Task: estimate the r2SCAN+U result for spinel nickel germanate.
Answer: mean Bader charge on nickel atoms 1.35 e, mean Bader charge on germanium atoms 2.43 e and mean Bader charge on oxygen atoms -1.29 e

Q: What does r2SCAN+rVV10 give for C$_{12}$H$_{10}$Cl$_2$Cu$_2$N$_2$ [P2$_1$/c]?
A: The N-site V$_{zz}$ is -6.42 ×10²¹ V/m², the asymmetry parameter η of the N EFG tensor is 0.14, the N quadrupolar coupling constant C$_Q$ (absolute value) is 3.17 MHz, the highest N NQR frequency is 2.49 MHz, the Cu-site V$_{zz}$ is -5.87 ×10²¹ V/m² and the asymmetry parameter η of the Cu EFG tensor is 0.48.

Task: estimate the HSE06 result for the BaSc$_2$Si$_3$O$_{10}$(100) surface [P2$_1$/m] (top layer 2 O, then O, from the bulk band edges).
Answer: surface ionisation energy 7.64 eV

Task: estimate the r2SCAN result for the (101) surface of rammelsbergite (NiAs2) [Pnnm] (ending in As over Ni).
Answer: outward relaxation of surface As atoms relative to the slab center -0.18 Å

Task: estimate the r2SCAN+U result for colinowensite (Han purple).
Answer: first-neighbor distance r(Si–O) 1.61 Å, first-neighbor distance r(Cu–O) 1.93 Å and first-neighbor distance r(Ba–O) 2.68 Å

Q: What does r2SCAN give for Sr$_2$In$_7$Sn [P$\bar{4}$m2]?
A: The (ρλ)_max (worst transport axis) is 105 ×10⁻¹⁶ Ω m².

Task: estimate the r2SCAN result for LaMg6Zn6 [Immm] (remark: metallic, and in good metals electrons carry most of the heat).
Answer: κ$_{el}$ at room temperature from the Wiedemann–Franz relation 59 W m-1 K-1, bulk modulus divided by modulus of rigidity 1.36, longitudinal sound velocity 5.05 km s⁻¹, speed of sound (transverse waves) 3.08 km s⁻¹, average sound velocity 3.40 km s⁻¹, θ$_{Debye}$ 381 K and κ$_L$,min 0.88 W m-1 K-1

Task: estimate the r2SCAN with HSE06 band edges result for an O vacancy defect (Vac$_\text{O}$) in Sr$_2$B$_5$O$_9$(OH)·H$_2$O [P1] (1a position (0.44, 0.85, 0.92), optimal growth conditions for forming this defect) (remark: further charges may be stable).
Answer: formation energy at the VBM for charge state +2 -2.80 eV, formation energy at the VBM for charge state +1 1.19 eV and formation energy at the VBM for charge state 0 4.89 eV

Q: What does AM05 give for AgHgPS$_4$ [I$\bar{4}$]?
A: The heat of formation is -0.18 eV/atom.

Q: What does r2SCAN+SOC give for Ca$_2$PtPd [Fm$\bar{3}$m]?
A: The near-Fermi-level density of states (DOS, window half-width ≈ 0.2 eV) is 0.231 states/eV per atom and the Fermi velocity averaged over the Fermi surface is 4.989 10⁵ m/s.

Task: estimate the r2SCAN result for CaPd2Sn [P63/mmc] (remark: metallic, and in good metals electrons carry most of the heat).
Answer: bulk modulus divided by modulus of rigidity 1.95, longitudinal sound velocity 3.86 km s⁻¹, speed of sound (transverse waves) 2.13 km s⁻¹, average sound velocity 2.38 km s⁻¹, θ$_{Debye}$ 257 K and κ$_L$,min 0.60 W m-1 K-1

Task: estimate the HSE06 + spin-orbit coupling result for K$_2$GeAs$_2$ [Ibam].
Answer: a-axis Seebeck coefficient α$_a$ (undoped, T = 900 K) -622 uV/K, intrinsic Seebeck coefficient along the b axis at 900 K -482 uV/K and Seebeck tensor component S$_{cc}$ at 900 K without doping 9 uV/K

Q: What does r2SCAN+rVV10 give for trigonal La$_2$O$_3$(01$\bar{1}$1) on Nd$_2$O$_3$(01$\bar{1}$1)?
A: The work of separation (WoS) is 2.02 J m-2, the shortest film–substrate distance is 2.32 Å and the interface dipole potential is -0.366 eV.

Task: estimate the r2SCAN+rVV10 result for K$_2$SrNpS$_4$ [P2/m].
Answer: CBM effective mass 9.70 m_0

Q: What does r2SCAN+rVV10 shifted to the HSE06 gap give for CsKSnI$_4$ [I4mm]?
A: The zero-frequency electronic refractive index is 2.37, the electronic contribution to the dielectric constant is 5.62, the refractive index at 589 nm is 2.44, the zero-frequency electronic birefringence Δn(0) is 0.451, the optical birefringence at 589 nm is 0.362 and the lowest photon energy with direct absorption coefficient α$_{dir}$ ≥ 1 μm⁻¹ is 1.22 eV.

Task: estimate the DD-r2SCANH with spin-orbit coupling result for CuBe2AlTe4 [I-42m].
Answer: excess of the smallest direct bandgap over the fundamental bandgap at the DD-r2SCANH level 0.14 eV